Simulation summary

formula, symmetry, theory, remark, HSE06-calculated average altermagnetic (AM) splitting of opposite-spin bands [eV]
GaVO3, R3c, a test of r²SCAN+U's magnetic order (no splitting calculated), not an altermagnet, 0.000